{"formula": "hexagonal Cu2Ni3Y", "sg": "P6/mmm, no. 191", "xc": "r2SCAN", "unscreened Drude plasma energy [eV]": 3.95, "minimum principal-axis bare plasma energy ħω_p,min [eV]": 3.54, "ħω of the lowest plasmon [eV]": 8.29, "LSPR quality factor −ε′/ε″ (λ = 633 nm)": 0.54, "solar absorptance of an opaque sample [%]": 35, "luminous transmittance T_lum for a 10 nm thin film [%]": 27}
{"formula": "rhombohedral TaZr3Ca4N8", "sg": "R-3m, no. 166", "xc": "r2SCAN", "unscreened Drude plasma energy [eV]": 3.43, "minimum principal-axis bare plasma energy ħω_p,min [eV]": 3.37, "ħω of the lowest plasmon [eV]": 1.25, "width Δ(ħω) of the transparency band above the plasmon [eV]": 1.17, "solar absorptance of an opaque sample [%]": 67, "luminous transmittance T_lum for a 10 nm thin film [%]": 82}
{"formula": "ScHf2Ni3", "sg": "P4/mmm", "xc": "r2SCAN", "unscreened Drude plasma energy [eV]": 4.81, "minimum principal-axis bare plasma energy ħω_p,min [eV]": 3.05, "ħω of the lowest plasmon [eV]": 14.11, "solar absorptance of an opaque sample [%]": 43, "luminous transmittance T_lum for a 10 nm thin film [%]": 37, "hyperbolic spectral bandwidth Δ(ħω) [eV]": 0.00}
{"formula": "HfPt6Sn", "sg": "P4/mmm", "xc": "r2SCAN", "unscreened Drude plasma energy [eV]": 1.97, "minimum principal-axis bare plasma energy ħω_p,min [eV]": 1.87, "ħω of the lowest plasmon [eV]": 13.52, "solar absorptance of an opaque sample [%]": 43, "luminous transmittance T_lum for a 10 nm thin film [%]": 15, "hyperbolic spectral bandwidth Δ(ħω) [eV]": 0.00}
{"formula": "SnP2", "sg": "Cmmm", "xc": "r2SCAN", "unscreened Drude plasma energy [eV]": 5.43, "minimum principal-axis bare plasma energy ħω_p,min [eV]": 5.01, "ħω of the lowest plasmon [eV]": 16.30, "interband absorption onset energy [eV]": 0.48, "solar absorptance of an opaque sample [%]": 48, "luminous transmittance T_lum for a 10 nm thin film [%]": 30}
{"formula": "monoclinic W5V2", "sg": "C2/m, no. 12", "xc": "r2SCAN", "unscreened Drude plasma energy [eV]": 6.64, "minimum principal-axis bare plasma energy ħω_p,min [eV]": 6.49, "LSPR quality factor −ε′/ε″ (λ = 633 nm)": 0.04, "solar absorptance of an opaque sample [%]": 37, "luminous transmittance T_lum for a 10 nm thin film [%]": 19, "hyperbolic spectral bandwidth Δ(ħω) [eV]": 0.00}
{"formula": "hexagonal Rh3CaGeSi", "sg": "P-6m2, no. 187", "xc": "r2SCAN", "unscreened Drude plasma energy [eV]": 5.11, "minimum principal-axis bare plasma energy ħω_p,min [eV]": 3.01, "ħω of the lowest plasmon [eV]": 17.79, "LSPR quality factor −ε′/ε″ (λ = 633 nm)": 0.23, "solar absorptance of an opaque sample [%]": 38, "luminous transmittance T_lum for a 10 nm thin film [%]": 29}
{"formula": "Fe4Ni", "sg": "Fmmm", "xc": "r2SCAN", "unscreened Drude plasma energy [eV]": 6.61, "minimum principal-axis bare plasma energy ħω_p,min [eV]": 6.26, "ħω of the lowest plasmon [eV]": 7.05, "LSPR quality factor −ε′/ε″ (λ = 633 nm)": 0.14, "solar absorptance of an opaque sample [%]": 36, "luminous transmittance T_lum for a 10 nm thin film [%]": 24}
{"formula": "orthorhombic Rh2RuTa3", "sg": "Imma, no. 74", "xc": "r2SCAN", "unscreened Drude plasma energy [eV]": 5.42, "minimum principal-axis bare plasma energy ħω_p,min [eV]": 4.78, "ħω of the lowest plasmon [eV]": 10.05, "solar absorptance of an opaque sample [%]": 37, "luminous transmittance T_lum for a 10 nm thin film [%]": 16, "hyperbolic spectral bandwidth Δ(ħω) [eV]": 0.00}
{"formula": "triclinic Al2Ga5Mg2", "sg": "P-1, no. 2", "xc": "r2SCAN", "unscreened Drude plasma energy [eV]": 7.94, "minimum principal-axis bare plasma energy ħω_p,min [eV]": 5.90, "ħω of the lowest plasmon [eV]": 13.58, "LSPR quality factor −ε′/ε″ (λ = 633 nm)": 1.0, "solar absorptance of an opaque sample [%]": 19, "luminous transmittance T_lum for a 10 nm thin film [%]": 13}
{"formula": "orthorhombic Al9Pt4Sc11", "sg": "Cmmm, no. 65", "xc": "r2SCAN", "unscreened Drude plasma energy [eV]": 2.98, "minimum principal-axis bare plasma energy ħω_p,min [eV]": 1.67, "ħω of the lowest plasmon [eV]": 13.74, "LSPR quality factor −ε′/ε″ (λ = 633 nm)": 0.00, "solar absorptance of an opaque sample [%]": 42, "luminous transmittance T_lum for a 10 nm thin film [%]": 21}
{"formula": "hexagonal GaAuCr4C2", "sg": "P-6m2, no. 187", "xc": "r2SCAN", "unscreened Drude plasma energy [eV]": 2.23, "minimum principal-axis bare plasma energy ħω_p,min [eV]": 1.26, "ħω of the lowest plasmon [eV]": 12.67, "LSPR quality factor −ε′/ε″ (λ = 633 nm)": 0.16, "solar absorptance of an opaque sample [%]": 43, "luminous transmittance T_lum for a 10 nm thin film [%]": 26}
{"formula": "Ca4CuAu", "sg": "C2/c", "xc": "r2SCAN", "unscreened Drude plasma energy [eV]": 3.09, "minimum principal-axis bare plasma energy ħω_p,min [eV]": 2.88, "ħω of the lowest plasmon [eV]": 10.02, "LSPR quality factor −ε′/ε″ (λ = 633 nm)": 1.1, "solar absorptance of an opaque sample [%]": 31, "luminous transmittance T_lum for a 10 nm thin film [%]": 50}
{"formula": "hexagonal Ru3Y2Si", "sg": "P63/mmc, no. 194", "xc": "r2SCAN", "unscreened Drude plasma energy [eV]": 3.14, "ħω of the lowest plasmon [eV]": 15.58, "LSPR quality factor −ε′/ε″ (λ = 633 nm)": 0.03, "solar absorptance of an opaque sample [%]": 37, "luminous transmittance T_lum for a 10 nm thin film [%]": 18, "hyperbolic spectral bandwidth Δ(ħω) [eV]": 0.00}
{"formula": "cubic BiAuPd2", "sg": "Fm-3m, no. 225", "xc": "r2SCAN", "unscreened Drude plasma energy [eV]": 6.17, "ħω of the lowest plasmon [eV]": 11.24, "solar absorptance of an opaque sample [%]": 39, "luminous transmittance T_lum for a 10 nm thin film [%]": 23, "average interband dielectric loss factor ε″ over the 800–2500 nm band": 23}
{"formula": "PdAu2O4", "sg": "P4/ncc", "xc": "r2SCAN", "unscreened Drude plasma energy [eV]": 1.62, "minimum principal-axis bare plasma energy ħω_p,min [eV]": 1.12, "solar absorptance of an opaque sample [%]": 64, "luminous transmittance T_lum for a 10 nm thin film [%]": 47, "hyperbolic spectral bandwidth Δ(ħω) [eV]": 0.00, "average interband dielectric loss factor ε″ over the 800–2500 nm band": 7.8}
{"formula": "tetragonal Ni8Nb", "sg": "I4/mmm, no. 139", "xc": "r2SCAN", "unscreened Drude plasma energy [eV]": 4.16, "minimum principal-axis bare plasma energy ħω_p,min [eV]": 4.07, "ħω of the lowest plasmon [eV]": 12.60, "LSPR quality factor −ε′/ε″ (λ = 633 nm)": 0.27, "solar absorptance of an opaque sample [%]": 33, "luminous transmittance T_lum for a 10 nm thin film [%]": 13}
{"formula": "orthorhombic Bi5Pd6Ca3", "sg": "Immm, no. 71", "xc": "r2SCAN", "unscreened Drude plasma energy [eV]": 3.50, "minimum principal-axis bare plasma energy ħω_p,min [eV]": 3.16, "ħω of the lowest plasmon [eV]": 11.99, "LSPR quality factor −ε′/ε″ (λ = 633 nm)": 0.40, "solar absorptance of an opaque sample [%]": 44, "luminous transmittance T_lum for a 10 nm thin film [%]": 39}
{"formula": "tetragonal IrRuYbGe2", "sg": "I-4m2, no. 119", "xc": "r2SCAN", "unscreened Drude plasma energy [eV]": 3.58, "minimum principal-axis bare plasma energy ħω_p,min [eV]": 3.21, "ħω of the lowest plasmon [eV]": 15.72, "solar absorptance of an opaque sample [%]": 50, "luminous transmittance T_lum for a 10 nm thin film [%]": 30, "hyperbolic spectral bandwidth Δ(ħω) [eV]": 0.00}
{"formula": "LaY5Te6", "sg": "C2/m", "xc": "r²SCAN+rVV10", "unscreened Drude plasma energy [eV]": 4.82, "minimum principal-axis bare plasma energy ħω_p,min [eV]": 4.45, "ħω of the lowest plasmon [eV]": 15.82, "LSPR quality factor −ε′/ε″ (λ = 633 nm)": 0.59, "solar absorptance of an opaque sample [%]": 44, "luminous transmittance T_lum for a 10 nm thin film [%]": 75}
{"formula": "B20 RhGe", "xc": "r2SCAN", "unscreened Drude plasma energy [eV]": 1.74, "solar absorptance of an opaque sample [%]": 52, "luminous transmittance T_lum for a 10 nm thin film [%]": 17, "average interband dielectric loss factor ε″ over the 800–2500 nm band": 28}
{"formula": "orthorhombic Au2Y3Ca", "sg": "Pmc21, no. 26", "xc": "r2SCAN", "unscreened Drude plasma energy [eV]": 2.16, "minimum principal-axis bare plasma energy ħω_p,min [eV]": 1.42, "ħω of the lowest plasmon [eV]": 11.95, "LSPR quality factor −ε′/ε″ (λ = 633 nm)": 0.14, "solar absorptance of an opaque sample [%]": 48, "luminous transmittance T_lum for a 10 nm thin film [%]": 34}
{"formula": "monoclinic IrYLaGe2", "sg": "C2/m, no. 12", "xc": "r2SCAN", "unscreened Drude plasma energy [eV]": 2.74, "minimum principal-axis bare plasma energy ħω_p,min [eV]": 2.11, "ħω of the lowest plasmon [eV]": 14.28, "solar absorptance of an opaque sample [%]": 52, "luminous transmittance T_lum for a 10 nm thin film [%]": 33, "hyperbolic spectral bandwidth Δ(ħω) [eV]": 0.00}
{"formula": "tetragonal AgCu3Sr2P4", "sg": "P-4m2, no. 115", "xc": "r2SCAN", "unscreened Drude plasma energy [eV]": 4.23, "minimum principal-axis bare plasma energy ħω_p,min [eV]": 2.36, "ħω of the lowest plasmon [eV]": 15.15, "solar absorptance of an opaque sample [%]": 51, "luminous transmittance T_lum for a 10 nm thin film [%]": 62, "hyperbolic spectral bandwidth Δ(ħω) [eV]": 0.20}